Calculations on ZnMg2CdO4 (Pm) with GGA-PBEsol yield a volume of the conventional unit cell of 103.0 Å³, a number of formula units Z of 1 and a volume per atom of 12.88 Å³.
Calculations on TiGeO4 (I-4m2) with AM05 yield a conventional cell volume (Z = 2) of 134.5 Å³.
With r2SCAN-L, we obtain for Mg3CdO4 (P-4m2) a volume of the unit cell of 102.9 Å³, a number of formula units Z of 1 and a volume per atom of 12.86 Å³.
With PET-OMat-S (machine-learned potential), we obtain for Al2MgN2 (R-3m) a volume of the unit cell (hexagonal axes, 15 atoms) of 171.5 Å³ and a volume per atom of 11.43 Å³.